Computed values

crystal & symmetry & system & method & ΔE (1st peak − 1st inflection point) [eV] \\
\hline
Hf$_2$ON & P-3m1 & element: N, hole: whole & r2SCAN & 4.0 \\